First-principles data

DFT (r2SCAN) predicts that La5Pd5Zn2 (space group C2/m) has an energy above the convex hull of 60 meV atom⁻¹, a cohesive energy E_c of 4.32 eV/atom, a DOS at the Fermi level of 0.57 per eV per atom, a bare electronic specific heat coefficient γ of 16.2 mJ/(mol K²) and a density of 7.77 g/cm³.
DFT (r2SCAN) predicts that PtRh2S4 (space group Fd-3m) has an energy above the convex hull of 86 meV atom⁻¹, a cohesive energy E_c of 4.57 eV/atom, a DOS at the Fermi level of 0.53 per eV per atom, a bare electronic specific heat coefficient γ of 8.82 mJ/(mol K²), a density of 7.32 g/cm³ and a DFT+SOC formation energy of -0.514 eV/atom.
DFT (r2SCAN) predicts that YRhSi2 (space group Cmcm) has an energy above the convex hull of 30 meV atom⁻¹, a cohesive energy E_c of 5.71 eV/atom, a DOS at the Fermi level of 0.43 per eV per atom, a bare electronic specific heat coefficient γ of 4.00 mJ/(mol K²) and a density of 5.83 g/cm³.
DFT (r2SCAN) predicts that Pd3Cu2Au2 (space group C2/m) has an energy above the convex hull of 20 meV atom⁻¹, a cohesive energy E_c of 3.96 eV/atom, a DOS at the Fermi level of 0.34 per eV per atom, a bare electronic specific heat coefficient γ of 5.60 mJ/(mol K²), a density of 13.54 g/cm³ and a DFT+SOC formation energy of -0.118 eV/atom.
DFT (r2SCAN) predicts that Y2MnCoSi2C (space group Cm) has an energy above the convex hull of 5 meV atom⁻¹, a cohesive energy E_c of 5.40 eV/atom, a DOS at the Fermi level of 0.42 per eV per atom, a bare electronic specific heat coefficient γ of 7.00 mJ/(mol K²) and a density of 5.44 g/cm³.
DFT (r2SCAN) gives MgSc8S4 (space group I4/m) an energy above the convex hull of 59 meV atom⁻¹, a cohesive energy E_c of 4.77 eV/atom, a DOS at the Fermi level of 0.63 per eV per atom, a bare electronic specific heat coefficient γ of 19.1 mJ/(mol K²) and a density of 3.11 g/cm³.
DFT (r2SCAN) predicts that YMg3Zn8 (space group R3m) has an energy above the convex hull of 31 meV atom⁻¹, a cohesive energy E_c of 1.97 eV/atom, a DOS at the Fermi level of 0.30 per eV per atom, a bare electronic specific heat coefficient γ of 8.6 mJ/(mol K²) and a density of 5.62 g/cm³.
r2SCAN+rVV10 predicts that LaYScTe3 (space group P2_1/m) has an energy above the convex hull of 97 meV atom⁻¹, a cohesive energy E_c of 4.88 eV/atom, a DOS at the Fermi level of 0.44 per eV per atom, a bare electronic specific heat coefficient γ of 6.24 mJ/(mol K²), a density of 5.94 g/cm³ and a DFT+SOC formation energy of -1.490 eV/atom.
r2SCAN+rVV10 predicts that ZrSb (space group P6_3/mmc) has an energy above the convex hull of 32 meV atom⁻¹, a cohesive energy E_c of 5.19 eV/atom, a DOS at the Fermi level of 0.39 per eV per atom, a bare electronic specific heat coefficient γ of 1.86 mJ/(mol K²), a density of 7.15 g/cm³ and a DFT+SOC formation energy of -0.807 eV/atom.
DFT (r2SCAN) gives Mg3Zr2Ti2 (space group Cmmm) an energy above the convex hull of 108 meV atom⁻¹, a cohesive energy E_c of 3.60 eV/atom, a DOS at the Fermi level of 0.51 per eV per atom, a bare electronic specific heat coefficient γ of 8.47 mJ/(mol K²) and a density of 3.89 g/cm³.
DFT (r2SCAN) predicts that Y2RuB6 (space group Pbam) has an energy above the convex hull of 0.0 meV atom⁻¹, a cohesive energy E_c of 6.47 eV/atom, a DOS at the Fermi level of 0.09 per eV per atom, a bare electronic specific heat coefficient γ of 1.80 mJ/(mol K²) and a density of 5.92 g/cm³.
DFT (r2SCAN) gives HfNiZn11 (space group C2/m) an energy above the convex hull of 13 meV atom⁻¹, a cohesive energy E_c of 2.25 eV/atom, a DOS at the Fermi level of 0.27 per eV per atom, a bare electronic specific heat coefficient γ of 8.2 mJ/(mol K²), a density of 8.67 g/cm³ and a DFT+SOC formation energy of -0.161 eV/atom.